DFT results

r2SCAN meta-GGA predicts that monoclinic Y₂Si₉B₃₆C in Cm, No. 8 has an E_hull of 0.0 meV per atom, a cohesive energy of 6.08 eV atom⁻¹ and a mass per unit volume of 2.85 g/cm3.